Computed values

Ru2Al3 (P-3m1) / DFT-PBEsol (remark: without LO-TO splitting) / ω_max(Γ) 372 cm^-1
Pr2O2Te (I4/mmm) / DFT (r2SCAN) (remark: without LO-TO splitting) / ω_max(Γ) 470 cm^-1
Sc3GeSe2 (Immm), +1.5% uniaxial strain along [100] / MACE-MPA-0 (machine-learned potential) (remark: without LO-TO splitting) / ω_max(Γ) 231 cm^-1
NaSmTe2 (R-3m) / r2SCAN+rVV10 (remark: without LO-TO splitting) / ω_max(Γ) 163 cm^-1
V8FeCoZn2 (I4/mmm) / PET-OMat-S (machine-learned potential) (remark: without LO-TO splitting) / ω_max(Γ) 298 cm^-1
Cd5OTe4 (I-4m2) / DFT (r2SCAN) (remark: without LO-TO splitting) / ω_max(Γ) 283 cm^-1
BaN2 (C2/c) / HSEsol (remark: without LO-TO splitting) / ω_max(Γ) 1703 cm^-1
HfMo2Ga2 (P4/mbm) / PET-MAD-S 1.6 (machine-learned potential) (remark: without LO-TO splitting) / ω_max(Γ) 302 cm^-1